DFT results

| compound | symmetry | method | result |
|---|---|---|---|
| Pt4PdLa2Sb3 | P-4m2, no. 115 | r²SCAN | mean atoms-in-molecules (AIM) basin volume for La 22.3 Å^3; mean atoms-in-molecules (AIM) basin volume for Pd 18.9 Å^3; mean atoms-in-molecules (AIM) basin volume for Pt 23.6 Å^3; mean atoms-in-molecules (AIM) basin volume for Sb 20.8 Å^3 |
| Cu2AsS3 | Cc, no. 9 | r²SCAN | mean atoms-in-molecules (AIM) basin volume for Cu 13.3 Å^3; mean atoms-in-molecules (AIM) basin volume for As 17.9 Å^3; mean atoms-in-molecules (AIM) basin volume for S 22.6 Å^3 |
| Mg3Au2Ga4 | C2/m | r²SCAN | mean atoms-in-molecules (AIM) basin volume for Mg 6.5 Å^3; mean atoms-in-molecules (AIM) basin volume for Au 31.2 Å^3; mean atoms-in-molecules (AIM) basin volume for Ga 20.9 Å^3 |
| C10H18CaCl2F2N2O4 | P21 | r2SCAN+rVV10 | mean atoms-in-molecules (AIM) basin volume for F 16.1 Å^3 |
| Rb4OBr2 | I4/mmm | r2SCAN+rVV10 | mean atoms-in-molecules (AIM) basin volume for Rb 29.2 Å^3; mean atoms-in-molecules (AIM) basin volume for O 19.3 Å^3; mean atoms-in-molecules (AIM) basin volume for Br 49.8 Å^3 |
| NiCo5Hf6 | Immm, no. 71 | r²SCAN | mean atoms-in-molecules (AIM) basin volume for Hf 14.1 Å^3; mean atoms-in-molecules (AIM) basin volume for Co 17.7 Å^3; mean atoms-in-molecules (AIM) basin volume for Ni 17.4 Å^3 |
| Al2Pd4Ti3 | C2/m, no. 12 | r²SCAN | mean atoms-in-molecules (AIM) basin volume for Ti 10.8 Å^3; mean atoms-in-molecules (AIM) basin volume for Pd 21.2 Å^3; mean atoms-in-molecules (AIM) basin volume for Al 9.8 Å^3 |
| ULiKSe3 | Cmcm, no. 63 | r2SCAN+rVV10 | mean atoms-in-molecules (AIM) basin volume for K 21.8 Å^3; mean atoms-in-molecules (AIM) basin volume for Li 3.5 Å^3; mean atoms-in-molecules (AIM) basin volume for U 20.9 Å^3; mean atoms-in-molecules (AIM) basin volume for Se 38.2 Å^3 |
| Cs2N3I | P4/mbm, no. 127 | r2SCAN+rVV10 | mean atoms-in-molecules (AIM) basin volume for Cs 37.2 Å^3; mean atoms-in-molecules (AIM) basin volume for N 15.6 Å^3; mean atoms-in-molecules (AIM) basin volume for I 54.2 Å^3 |
| FrAm2Cl8 | C2/m | r2SCAN+rVV10 | mean atoms-in-molecules (AIM) basin volume for Fr 37.7 Å^3; mean atoms-in-molecules (AIM) basin volume for Am 18.3 Å^3; mean atoms-in-molecules (AIM) basin volume for Cl 27.7 Å^3 |
| Rb2HgO2 | I4/mmm | r²SCAN | mean atoms-in-molecules (AIM) basin volume for Rb 26.8 Å^3; mean atoms-in-molecules (AIM) basin volume for Hg 32.3 Å^3; mean atoms-in-molecules (AIM) basin volume for O 18.0 Å^3 |
| C10H9AgF3N3O3S | P-1, no. 2 | r2SCAN+rVV10 | mean atoms-in-molecules (AIM) basin volume for F 14.7 Å^3 |
| YLa4Te5 | I4/mmm, no. 139 | r2SCAN+rVV10 | mean atoms-in-molecules (AIM) basin volume for La 24.6 Å^3; mean atoms-in-molecules (AIM) basin volume for Y 18.3 Å^3; mean atoms-in-molecules (AIM) basin volume for Te 42.2 Å^3 |
| BaPt2BiSb | P21/m | r2SCAN+rVV10 | mean atoms-in-molecules (AIM) basin volume for Ba 25.4 Å^3; mean atoms-in-molecules (AIM) basin volume for Pt 25.5 Å^3; mean atoms-in-molecules (AIM) basin volume for Bi 25.2 Å^3; mean atoms-in-molecules (AIM) basin volume for Sb 22.7 Å^3 |
| GaGeBr | Cmcm, no. 63 | r2SCAN+rVV10 | mean atoms-in-molecules (AIM) basin volume for Ga 18.1 Å^3; mean atoms-in-molecules (AIM) basin volume for Ge 24.5 Å^3; mean atoms-in-molecules (AIM) basin volume for Br 36.9 Å^3 |
| Ba3B10O17Br2 | C2/c | r²SCAN | mean atoms-in-molecules (AIM) basin volume for Ba 25.2 Å^3; mean atoms-in-molecules (AIM) basin volume for B 1.4 Å^3; mean atoms-in-molecules (AIM) basin volume for O 14.8 Å^3; mean atoms-in-molecules (AIM) basin volume for Br 42.2 Å^3 |
| BiBa2TeO6 | Fm-3m, no. 225 | r²SCAN | mean atoms-in-molecules (AIM) basin volume for Ba 24.4 Å^3; mean atoms-in-molecules (AIM) basin volume for Bi 16.4 Å^3; mean atoms-in-molecules (AIM) basin volume for Te 10.7 Å^3; mean atoms-in-molecules (AIM) basin volume for O 14.6 Å^3 |
| InRh2Ta2Sb | I-42d, no. 122 | r²SCAN | mean atoms-in-molecules (AIM) basin volume for Ta 16.2 Å^3; mean atoms-in-molecules (AIM) basin volume for Rh 21.1 Å^3; mean atoms-in-molecules (AIM) basin volume for In 19.6 Å^3; mean atoms-in-molecules (AIM) basin volume for Sb 22.3 Å^3 |
| Ti3Nd2O8Cl2 | Pbcn, no. 60 | r²SCAN | mean atoms-in-molecules (AIM) basin volume for Nd 16.6 Å^3; mean atoms-in-molecules (AIM) basin volume for Ti 7.0 Å^3; mean atoms-in-molecules (AIM) basin volume for O 13.7 Å^3; mean atoms-in-molecules (AIM) basin volume for Cl 25.9 Å^3 |
| ZrCdBi2O6 | R3, no. 146 | r²SCAN | mean atoms-in-molecules (AIM) basin volume for Bi 19.2 Å^3; mean atoms-in-molecules (AIM) basin volume for Cd 14.9 Å^3; mean atoms-in-molecules (AIM) basin volume for Zr 10.6 Å^3; mean atoms-in-molecules (AIM) basin volume for O 14.1 Å^3 |
| LaZnAlGe2 | P3m1 | r²SCAN | mean atoms-in-molecules (AIM) basin volume for La 22.9 Å^3; mean atoms-in-molecules (AIM) basin volume for Zn 17.0 Å^3; mean atoms-in-molecules (AIM) basin volume for Al 10.0 Å^3; mean atoms-in-molecules (AIM) basin volume for Ge 30.8 Å^3 |
| HfNaKCl6 | P-31c, no. 163 | r2SCAN+rVV10 | mean atoms-in-molecules (AIM) basin volume for K 21.6 Å^3; mean atoms-in-molecules (AIM) basin volume for Na 9.1 Å^3; mean atoms-in-molecules (AIM) basin volume for Hf 11.4 Å^3; mean atoms-in-molecules (AIM) basin volume for Cl 35.1 Å^3 |
| MgMn3Pd12 | P4/mmm | r²SCAN | mean atoms-in-molecules (AIM) basin volume for Mg 5.4 Å^3; mean atoms-in-molecules (AIM) basin volume for Mn 10.8 Å^3; mean atoms-in-molecules (AIM) basin volume for Pd 16.8 Å^3 |
| SnAu2Ca | P6_3/mmc, no. 194 | r²SCAN | mean atoms-in-molecules (AIM) basin volume for Ca 13.4 Å^3; mean atoms-in-molecules (AIM) basin volume for Au 26.0 Å^3; mean atoms-in-molecules (AIM) basin volume for Sn 24.4 Å^3 |